Simulation summary

Calculations on C$_{2}$H$_{3}$CuN$_{4}$S in P2$_{1}$/c with r²SCAN+rVV10 shifted to the HSE06 gap yield an onset of direct absorption at 1 per μm of 3.56 eV, a calculated onset above band gap of 0.04 eV, an onset of direct absorption at 10 per μm of 3.71 eV, a direct absorption at 589 nm of 0.00 per μm and an efficiency of an ideal solar cell 0.5 μm thick by direct absorption of 1.0 %. Calculations on Br8 Pb3 Rb2 in C2/m with r²SCAN+rVV10 shifted to the HSE06 gap yield an onset of direct absorption at 1 per μm of 4.19 eV, a calculated onset above band gap of 0.32 eV, an onset of direct absorption at 10 per μm of 4.65 eV, a direct absorption at 589 nm of 0.00 per μm and an efficiency of an ideal solar cell 0.5 μm thick by direct absorption of 0.0 %. Calculations on C11H12F6 in P-1 with r²SCAN+rVV10 shifted to the HSE06 gap yield an onset of direct absorption at 1 per μm of 4.89 eV, a calculated onset above band gap of 0.14 eV, an onset of direct absorption at 10 per μm of 4.89 eV, a direct absorption at 589 nm of 0.00 per μm and an efficiency of an ideal solar cell 0.5 μm thick by direct absorption of 0.0 %. With r²SCAN+U+rVV10 shifted to the HSE06 gap, we obtain for F8 Mn3 in Cc an onset of direct absorption at 1 per μm of 3.05 eV, a calculated onset above band gap of 0.07 eV, an onset of direct absorption at 10 per μm of 3.35 eV, a direct absorption at 589 nm of 0.00 per μm and an efficiency of an ideal solar cell 0.5 μm thick by direct absorption of 3.3 %. Calculations on C$_{10}$H$_{7}$Br$_{3}$N$_{2}$O in P$\bar{1}$ with r²SCAN+rVV10 shifted to the HSE06 gap yield an onset of direct absorption at 1 per μm of 3.15 eV, a calculated onset above band gap of 0.03 eV, an onset of direct absorption at 10 per μm of 3.27 eV, a direct absorption at 589 nm of 0.00 per μm and an efficiency of an ideal solar cell 0.5 μm thick by direct absorption of 3.1 %. Calculations on (NH$_{4}$)$_{2}$C$_{2}$O$_{4}$·H$_{2}$O in P2$_{1}$2$_{1}$2 with r²SCAN+rVV10 shifted to the HSE06 gap yield an onset of direct absorption at 1 per μm of 5.70 eV, a calculated onset above band gap of 0.62 eV, an onset of direct absorption at 10 per μm of 6.57 eV, a direct absorption at 589 nm of 0.00 per μm and an efficiency of an ideal solar cell 0.5 μm thick by direct absorption of 0.0 %. With r²SCAN+rVV10 shifted to the HSE06 gap, we obtain for O3 Sn2 Sr1 in Pcca an onset of direct absorption at 1 per μm of 3.19 eV, a calculated onset above band gap of 0.44 eV, an onset of direct absorption at 10 per μm of 3.65 eV, a direct absorption at 589 nm of 0.00 per μm and an efficiency of an ideal solar cell 0.5 μm thick by direct absorption of 2.5 %. Calculations on Bi1 Ca1 I6 Tl1 in P312 with r²SCAN+rVV10 shifted to the HSE06 gap yield an onset of direct absorption at 1 per μm of 3.17 eV, a calculated onset above band gap of 0.26 eV, an onset of direct absorption at 10 per μm of 3.42 eV, a direct absorption at 589 nm of 0.00 per μm and an efficiency of an ideal solar cell 0.5 μm thick by direct absorption of 2.7 %. Calculations on Co1 O5 Pa1 Sr1 in C2/c with r²SCAN+U shifted to the HSE06 gap yield an onset of direct absorption at 1 per μm of 3.15 eV, a calculated onset above band gap of 0.06 eV, an onset of direct absorption at 10 per μm of 3.69 eV, a direct absorption at 589 nm of 0.00 per μm and an efficiency of an ideal solar cell 0.5 μm thick by direct absorption of 2.8 %. With r²SCAN+U+rVV10 shifted to the HSE06 gap, we obtain for Tl2MnBr4 in P21/m an onset of direct absorption at 1 per μm of 4.24 eV, a calculated onset above band gap of 0.14 eV, an onset of direct absorption at 10 per μm of 4.48 eV, a direct absorption at 589 nm of 0.00 per μm and an efficiency of an ideal solar cell 0.5 μm thick by direct absorption of 0.0 %. Calculations on Ba2 O6 Pu1 Sc1 in P$\bar{1}$ with r²SCAN shifted to the HSE06 gap yield an onset of direct absorption at 1 per μm of 3.81 eV, a calculated onset above band gap of 0.87 eV, an onset of direct absorption at 10 per μm of 4.79 eV, a direct absorption at 589 nm of 0.00 per μm and an efficiency of an ideal solar cell 0.5 μm thick by direct absorption of 0.8 %. With r²SCAN shifted to the HSE06 gap, we obtain for Al4 Mn1 Se8 Zn1 in C2 an onset of direct absorption at 1 per μm of 3.42 eV, a calculated onset above band gap of 0.19 eV, an onset of direct absorption at 10 per μm of 4.10 eV, a direct absorption at 589 nm of 0.00 per μm and an efficiency of an ideal solar cell 0.5 μm thick by direct absorption of 1.7 %. With r²SCAN+U shifted to the HSE06 gap, we obtain for F6 Hg1 Ni1 Zn1 in P$\bar{3}$1c an onset of direct absorption at 1 per μm of 4.53 eV, a calculated onset above band gap of 0.91 eV, an onset of direct absorption at 10 per μm of 5.29 eV, a direct absorption at 589 nm of 0.00 per μm and an efficiency of an ideal solar cell 0.5 μm thick by direct absorption of 0.0 %. Calculations on strontium manganese diphosphate in P2$_{1}$/c with r²SCAN+U shifted to the HSE06 gap yield an onset of direct absorption at 1 per μm of 6.31 eV, a calculated onset above band gap of 0.87 eV, an onset of direct absorption at 10 per μm of 7.96 eV, a direct absorption at 589 nm of 0.00 per μm and an efficiency of an ideal solar cell 0.5 μm thick by direct absorption of 0.0 %. With r²SCAN shifted to the HSE06 gap, we obtain for Ca1 F4 Zn1 in I4$_{1}$/amd an onset of direct absorption at 1 per μm of 7.36 eV, a calculated onset above band gap of 0.03 eV, an onset of direct absorption at 10 per μm of 8.48 eV, a direct absorption at 589 nm of 0.00 per μm and an efficiency of an ideal solar cell 0.5 μm thick by direct absorption of 0.0 %. Calculations on TlNpSnBr6 in P-31c with r²SCAN+rVV10 shifted to the HSE06 gap yield an onset of direct absorption at 1 per μm of 4.13 eV, a calculated onset above band gap of 0.79 eV, an onset of direct absorption at 10 per μm of 4.48 eV, a direct absorption at 589 nm of 0.00 per μm and an efficiency of an ideal solar cell 0.5 μm thick by direct absorption of 0.4 %. Calculations on FrH2 in C2/m with r²SCAN+rVV10 shifted to the HSE06 gap yield an onset of direct absorption at 1 per μm of 3.29 eV, a calculated onset above band gap of 0.09 eV, an onset of direct absorption at 10 per μm of 3.62 eV, a direct absorption at 589 nm of 0.00 per μm and an efficiency of an ideal solar cell 0.5 μm thick by direct absorption of 2.2 %. Calculations on Br6 Cr1 Tl1 Y1 in C2 with r²SCAN+U+rVV10 shifted to the HSE06 gap yield an onset of direct absorption at 1 per μm of 2.95 eV, a calculated onset above band gap of 0.06 eV, an onset of direct absorption at 10 per μm of 5.37 eV, a direct absorption at 589 nm of 0.00 per μm and an efficiency of an ideal solar cell 0.5 μm thick by direct absorption of 2.4 %. With r²SCAN+rVV10 shifted to the HSE06 gap, we obtain for phosphonium bromide in P4/nmm an onset of direct absorption at 1 per μm of 5.47 eV, a calculated onset above band gap of 0.16 eV, an onset of direct absorption at 10 per μm of 5.68 eV, a direct absorption at 589 nm of 0.00 per μm and an efficiency of an ideal solar cell 0.5 μm thick by direct absorption of 0.0 %. Calculations on Mn2 O6 Ti1 in P$\bar{3}$1m with r²SCAN+U shifted to the HSE06 gap yield an onset of direct absorption at 1 per μm of 3.03 eV, a calculated onset above band gap of 0.11 eV, an onset of direct absorption at 10 per μm of 3.26 eV, a direct absorption at 589 nm of 0.00 per μm and an efficiency of an ideal solar cell 0.5 μm thick by direct absorption of 4.1 %. With r²SCAN+rVV10 shifted to the HSE06 gap, we obtain for Ag1 P1 Rb2 S4 in P$\bar{1}$ an onset of direct absorption at 1 per μm of 3.63 eV, a calculated onset above band gap of 0.19 eV, an onset of direct absorption at 10 per μm of 4.45 eV, a direct absorption at 589 nm of 0.00 per μm and an efficiency of an ideal solar cell 0.5 μm thick by direct absorption of 0.8 %. With r²SCAN+rVV10 shifted to the HSE06 gap, we obtain for K3Y2InS6 in C2/m an onset of direct absorption at 1 per μm of 3.21 eV, a calculated onset above band gap of 0.22 eV, an onset of direct absorption at 10 per μm of 3.47 eV, a direct absorption at 589 nm of 0.00 per μm and an efficiency of an ideal solar cell 0.5 μm thick by direct absorption of 2.5 %. With r²SCAN shifted to the HSE06 gap, we obtain for Ba1 Cu1 O7 V2 in Pnma an onset of direct absorption at 1 per μm of 4.04 eV, a calculated onset above band gap of 0.36 eV, an onset of direct absorption at 10 per μm of 5.26 eV, a direct absorption at 589 nm of 0.00 per μm and an efficiency of an ideal solar cell 0.5 μm thick by direct absorption of 0.0 %. Calculations on Cr1 F1 O4 Tl1 in C2/m with r²SCAN shifted to the HSE06 gap yield an onset of direct absorption at 1 per μm of 3.40 eV, a calculated onset above band gap of 0.19 eV, an onset of direct absorption at 10 per μm of 3.57 eV, a direct absorption at 589 nm of 0.00 per μm and an efficiency of an ideal solar cell 0.5 μm thick by direct absorption of 1.6 %. With r²SCAN shifted to the HSE06 gap, we obtain for yttrium(III) selenite in P$\bar{1}$ an onset of direct absorption at 1 per μm of 5.68 eV, a calculated onset above band gap of 0.15 eV, an onset of direct absorption at 10 per μm of 5.93 eV, a direct absorption at 589 nm of 0.00 per μm and an efficiency of an ideal solar cell 0.5 μm thick by direct absorption of 0.0 %. Calculations on Mg30 Ni1 O32 Zn1 in P4/mmm with r²SCAN+U shifted to the HSE06 gap yield an onset of direct absorption at 1 per μm of 5.60 eV, a calculated onset above band gap of 0.35 eV, an onset of direct absorption at 10 per μm of 6.61 eV, a direct absorption at 589 nm of 0.00 per μm and an efficiency of an ideal solar cell 0.5 μm thick by direct absorption of 0.0 %. With r²SCAN+rVV10 shifted to the HSE06 gap, we obtain for C5H6F6O2 in P1 an onset of direct absorption at 1 per μm of 7.77 eV, a calculated onset above band gap of 0.11 eV, an onset of direct absorption at 10 per μm of 8.76 eV, a direct absorption at 589 nm of 0.00 per μm and an efficiency of an ideal solar cell 0.5 μm thick by direct absorption of 0.0 %. With r²SCAN+rVV10 shifted to the HSE06 gap, we obtain for C$_{2}$H$_{4}$N$_{4}$S in P2$_{1}$/c an onset of direct absorption at 1 per μm of 4.52 eV, a calculated onset above band gap of 0.05 eV, an onset of direct absorption at 10 per μm of 4.58 eV, a direct absorption at 589 nm of 0.00 per μm and an efficiency of an ideal solar cell 0.5 μm thick by direct absorption of 0.0 %. With r²SCAN+U+rVV10 shifted to the HSE06 gap, we obtain for Br6 Cr1 Y1 in C2 an onset of direct absorption at 1 per μm of 3.29 eV, a calculated onset above band gap of 0.27 eV, an onset of direct absorption at 10 per μm of 3.43 eV, a direct absorption at 589 nm of 0.00 per μm and an efficiency of an ideal solar cell 0.5 μm thick by direct absorption of 2.2 %. With r²SCAN shifted to the HSE06 gap, we obtain for PbAsO2Cl in P212121 an onset of direct absorption at 1 per μm of 4.58 eV, a calculated onset above band gap of 0.11 eV, an onset of direct absorption at 10 per μm of 4.79 eV, a direct absorption at 589 nm of 0.00 per μm and an efficiency of an ideal solar cell 0.5 μm thick by direct absorption of 0.0 %. Calculations on F6 Ga1 Pb1 Tl1 in P312 with r²SCAN shifted to the HSE06 gap with spin–orbit coupling yield an onset of direct absorption at 1 per μm of 5.54 eV, a calculated onset above band gap of 0.43 eV, an onset of direct absorption at 10 per μm of 5.56 eV, a direct absorption at 589 nm of 0.00 per μm and an efficiency of an ideal solar cell 0.5 μm thick by direct absorption of 0.0 %. Calculations on C$_{6}$H$_{8}$CdClO$_{3}$P in C2/c with r²SCAN+rVV10 shifted to the HSE06 gap yield an onset of direct absorption at 1 per μm of 4.86 eV, a calculated onset above band gap of 0.18 eV, an onset of direct absorption at 10 per μm of 4.99 eV, a direct absorption at 589 nm of 0.00 per μm and an efficiency of an ideal solar cell 0.5 μm thick by direct absorption of 0.0 %.